DFT results

When trigonal GaAlN2 in P3m1, trigonal is calculated with the Bethe-Salpeter equation for an X-ray absorption spectrum (on r2SCAN's bands) (remark: at one of N's 2 sites), the cross-section at the first peak of the N K edge by the Bethe-Salpeter equation is 2.71 Mb.